First-principles data

PBE+U predicts that KMgMnF6 (Imma) has a unit cell volume of 559.1 Å³, a number of atoms in the cell of 36 and a volume per atom of 15.53 Å³. r2SCAN predicts that copper(II) metaarsenite (P4_2/mbc) has a unit cell volume (Z = 4) of 417.8 Å³. PBE predicts that Ir4ZnB3 (Pmmm) has a unit cell volume of 187.2 Å³ and a number of atoms in the cell of 16. r2SCAN predicts that VCoSi (Pnma) has a unit cell volume (Z = 4) of 142.9 Å³. r2SCAN gives VNi4Pt3 (I4/mmm) a unit cell volume of 202.1 Å³ and a number of atoms in the cell of 16. PET-OMat-S (machine-learned potential) gives WInO4 (P-3m1) a unit cell volume of 232.4 Å³ and a number of atoms in the cell of 12. PET-MAD-S 1.6 (machine-learned potential) predicts that magnesium metagermanate (R-3c) has a unit cell volume (hexagonal axes, 30 atoms) of 326.2 Å³. MS-B86bl predicts that Ta2NbWC2 (P3m1) has a unit cell volume (6 atoms) of 80.70 Å³.